Computed values

SnTe2 (#164)
functional: r2SCAN meta-GGA
B0: 23 GPa

SrGe6N8 (Imm2)
functional: r2SCAN meta-GGA
B0: 119 GPa

O2Sc6SnZr (#8)
functional: GGA-PBEsol
B0: 90 GPa

Bi3SbTl4 (#139)
functional: r2SCAN meta-GGA
B0: 40 GPa

Hg3MgTe4 (#215)
functional: PET-OMAD-S (machine-learned potential)
B0: 36 GPa

LaN3Zn3 (#194)
functional: r2SCAN meta-GGA
B0: 138 GPa

Gd3HfO (#115)
functional: GGA-PBEsol
B0: 82 GPa

Al3Zn2Zr3 (#63)
functional: r2SCAN meta-GGA
B0: 115 GPa

Be4Mn4Nb3Sc (#25)
functional: r2SCAN meta-GGA
B0: 112 GPa

HfSnO4 (Pmn21)
functional: GGA-PBEsol
B0: 200 GPa

Au4Cu2Li3 (C2/m)
functional: GGA-PBEsol
B0: 101 GPa

BaIn3LaZn (#156)
functional: GGA-PBEsol
B0: 38 GPa